LuAuF6 (space group R-3)
functional: DFT-PBEsol
lowest optical phonon frequency at Γ (imaginary shown as negative): -34.68 cm⁻¹

GaAlNP (space group R3m), +0.5% (0001) biaxial strain
functional: DFT-PBEsol
lowest optical phonon frequency at Γ (imaginary shown as negative): 115.9 cm⁻¹

CaCu2SiS4 (space group I-42m)
functional: DFT-HSE06
lowest optical phonon frequency at Γ (imaginary shown as negative): 70.07 cm⁻¹

TiCoSi (space group P63mc)
functional: DFT-PBEsol
lowest optical phonon frequency at Γ (imaginary shown as negative): 145.9 cm⁻¹
phonon-limited in-plane resistivity ρ_ab at 300 K: 82.68 μΩ·cm
c-axis ρ_e-ph at 300 K: 86.38 μΩ·cm
electron-phonon coupling parameter: 0.930
300 K electron mean free path: 2.010 nm

ZrSnNi4 (space group F-43m), at p = 2.5 GPa
functional: HSE12s
lowest optical phonon frequency at Γ (imaginary shown as negative): -85.30 cm⁻¹

Y3Ru2Ni (space group P4/mmm)
functional: PET-OMat-S (machine-learned potential)
lowest optical phonon frequency at Γ (imaginary shown as negative): 62.58 cm⁻¹

TiPtSSe3 (space group Pm), +1.5% (100) biaxial strain
functional: rVV10
lowest optical phonon frequency at Γ (imaginary shown as negative): 81.31 cm⁻¹

K2Li2SnTe4 (space group Fmm2), +2.4% (001) biaxial strain
functional: DFT-PBEsol
lowest optical phonon frequency at Γ (imaginary shown as negative): 41.70 cm⁻¹

Li6S2Se (space group I4/mmm)
functional: DFT-PBEsol
lowest optical phonon frequency at Γ (imaginary shown as negative): 115.5 cm⁻¹
orientationally averaged electronic relative permittivity ε_r,∞: 4.133
direction-averaged lattice contribution to the thermal conductivity at 300 K: 7.810 W m⁻¹ K⁻¹
basal-plane (⊥ c) lattice thermal conductivity at T = 300 K: 8.987 W m⁻¹ K⁻¹
c-axis phonon thermal conductivity κ_ph at T = 300 K: 5.455 W m⁻¹ K⁻¹
isotopically pure lattice thermal conductivity κ_pure at 300 K, averaged over x, y and z: 8.191 W m⁻¹ K⁻¹

alpha-AgGaO2 (space group R-3m), +1% uniaxial strain along [11-20]
functional: DFT-HSE06
lowest optical phonon frequency at Γ (imaginary shown as negative): 81.61 cm⁻¹

B2 CoGa, +2% (111) biaxial strain
functional: DFT-HSE06
lowest optical phonon frequency at Γ (imaginary shown as negative): 211.4 cm⁻¹

GeAsSe (space group Pnna)
functional: PET-OMat-S+D3(BJ) (machine-learned potential)
lowest optical phonon frequency at Γ (imaginary shown as negative): 28.33 cm⁻¹